First-principles data

Q: What does SevenNet-l3i5 (machine-learned potential) give for InAsO4 in P21/c?
A: The unit cell volume (Z = 2) is 135.2 Å³.

Task: estimate the HSE06 result for fcc Ru.
Answer: cell volume (4 atoms) 53.13 Å³

Q: What does PET-OMat-S (machine-learned potential) give for Cu1 Pt1 V1 W1 in #47?
A: The conventional cell volume (4 atoms) is 56.50 Å³.

Q: What does PBEsol give for Mo1 Nb2 W2 in #8?
A: The volume of the unit cell (10 atoms) is 161.9 Å³ and the volume per atom is 16.19 Å³.

Task: estimate the r²SCAN+rVV10 result for Cu1 Hg2 Mg8 Mo1 Te12 in #1.
Answer: conventional cell volume (24 atoms) 783.6 Å³ and volume per atom 32.65 Å³

Task: estimate the r²SCAN result for Al3 Ti1 in #69.
Answer: unit-cell volume (16 atoms) 250.4 Å³ and volume per atom 15.65 Å³

Q: What does PBEsol give for rock-salt HfN in #225?
A: The volume of the conventional unit cell is 91.20 Å³ and the number of atoms in the cell is 8.

Q: What does PBE give for GaAl5As2P4 in Cm?
A: The volume of the conventional unit cell (Z = 2) is 413.0 Å³.